DFT results

Nb5Fe4Si4 (I4/m) was studied in r2SCAN, where its Nb 4d orbital occupancy per atom equals 4.4, its EF-referenced center of mass of the occupied Nb 4d partial DOS equals -2.43 eV, its Fe 3d orbital occupancy per atom equals 6.7, its EF-referenced center of mass of the occupied Fe 3d partial DOS equals -2.81 eV, its Si 3p orbital occupancy per atom equals 3.0 and its EF-referenced center of mass of the occupied Si 3p partial DOS equals -3.78 eV. ZnInF5·7H2O (P-1) was studied in r²SCAN+rVV10, where its O 2p orbital occupancy per atom equals 5.1, its VBM-referenced center of mass of the occupied O 2p partial DOS equals -3.49 eV, its H 1s orbital occupancy per atom equals 0.3, its VBM-referenced center of mass of the occupied H 1s partial DOS equals -6.52 eV, its F 2p orbital occupancy per atom equals 5.6 and its VBM-referenced center of mass of the occupied F 2p partial DOS equals -2.47 eV. RbBS2O8 (P4/ncc) was studied in r2SCAN, where its Rb 4p orbital occupancy per atom equals 6.0, its VBM-referenced center of mass of the occupied Rb 4p partial DOS equals -7.41 eV, its B 2p orbital occupancy per atom equals 1.1, its VBM-referenced center of mass of the occupied B 2p partial DOS equals -7.51 eV, its S 3p orbital occupancy per atom equals 1.3 and its VBM-referenced center of mass of the occupied S 3p partial DOS equals -6.29 eV. Within r²SCAN+rVV10, Mo2Se3S (P-6m2) is found to have a Mo 4d orbital occupancy per atom of 5.2, a VBM-referenced center of mass of the occupied Mo 4d partial DOS of -3.14 eV, a Se 4p orbital occupancy per atom of 4.2, a VBM-referenced center of mass of the occupied Se 4p partial DOS of -3.45 eV, a S 3p orbital occupancy per atom of 4.3 and a VBM-referenced center of mass of the occupied S 3p partial DOS of -4.11 eV.